Computed values

1. BaCa2As2 (space group P-3m1): r2SCAN meta-GGA lowest optical phonon at the zone centre (negative if imaginary) 76.37 cm⁻¹, mean linear thermal expansion coefficient at 300 K 12.46 10⁻⁶/K, thermal expansion coefficient across the c axis at 300 K 11.13 10⁻⁶/K, thermal expansion coefficient along the c axis at 300 K 15.10 10⁻⁶/K, mean Grüneisen parameter at 300 K 1.190, heat capacity at constant pressure at 300 K 121.40 J/(mol K)
2. Co-Pt compound CoPt2 (space group No. 139): PBEsol+DMFT electronic heat capacity coefficient γ 50.67 mJ/(mol K²)